DFT results

With GGA-PBE, we obtain for Cs₂HgSn (No. 63) a unit cell volume (16 atoms) of 775.5 Å³.
With WC, we obtain for AgCd (Pm-3m) a unit cell volume (2 atoms) of 36.21 Å³ and a volume per atom of 18.10 Å³.
With GGA-PBEsol, we obtain for orthorhombic indium(II) sulfide a unit cell volume of 184.7 Å³, a number of atoms in the cell of 8 and a volume per atom of 23.08 Å³.
With r²SCAN, we obtain for BaNiAs₂ (No. 63) a unit cell volume of 428.5 Å³, a number of atoms in the cell of 16 and a volume per atom of 26.78 Å³.
With GGA-PBE, we obtain for W5Mo3 (P2) a unit cell volume (8 atoms) of 128.3 Å³.
Calculations on SrYTe₂ (No. 166) with r²SCAN yield a unit cell volume (hexagonal axes) of 393.5 Å³ and a number of formula units Z of 3.
With HISS, we obtain for Rh2Cu7 (Fmmm) a unit cell volume (36 atoms) of 443.4 Å³.
With r²SCAN+rVV10, we obtain for Li₂PbThCl₈ (No. 2) a unit cell volume (12 atoms) of 332.9 Å³.
Calculations on SiC (R-3m) with r²SCAN yield a unit cell volume (hexagonal axes, 12 atoms) of 219.5 Å³.
Calculations on B20 ruthenium monosilicide with r²SCAN yield a unit cell volume (Z = 4) of 104.1 Å³.
Calculations on CoP (Pnma) with r²SCAN yield a unit cell volume of 90.48 Å³ and a number of atoms in the cell of 8.
Calculations on TiSi (Cmcm) with LDA yield a unit cell volume (8 atoms) of 113.2 Å³.
With MACE-MPA-0 (machine-learned potential), we obtain for SrCaZr₂O₆ (No. 123) a unit cell volume (10 atoms) of 145.9 Å³.
With GGA-PBE, we obtain for AlSb (F-43m) a unit cell volume (Z = 4) of 240.4 Å³.
With GGA-PBEsol, we obtain for MgNi4Sb (F-43m) a unit cell volume (24 atoms) of 313.7 Å³ and a volume per atom of 13.07 Å³.
Calculations on In₃Al₂P₃As₂ (No. 44) with r²SCAN yield a unit cell volume (20 atoms) of 489.9 Å³ and a volume per atom of 24.50 Å³.